Calculated properties

compound  symmetry  theory  real part of the relative permittivity at 633 nm  imaginary part of the dielectric function at 633 nm
MoPt2GeSi2  No. 26  r²SCAN  13  18
Mg8Al  I4/mmm  r²SCAN  -35  12
Ta3CSe3  No. 148  r2SCAN+rVV10  8.3  12
La3Pd7Ge4  C2/m  r²SCAN  3.1  17
Ni2PtSb6  P-31m  r²SCAN  1.4  45
RuZnSi4  I4/mcm  r²SCAN  25  25
cobalt digermanide (CoGe2)  No. 58  r²SCAN  13  19
Zr5Al4  No. 193  r²SCAN  -0.84  20
Mg5Pd6As  No. 65  r²SCAN  -8.0  11
BiCr2GeO8  Cmmm  r2SCAN+U  6.0  1.4
TiAu2Zn6  No. 12  r²SCAN  -0.34  28
Sc2Ir2Ga3Al  Cm  r²SCAN  -2.8  16